Computed values

## monoclinic Li4Ca2MgSi2N6 (C2/m)
derived from HSE06, and from the study of self-trapping (r2SCAN+rVV10, with the carrier's self-interaction removed) results
theoretical band-gap energy reduced by the depth of the small hole polaron level: 3.40 eV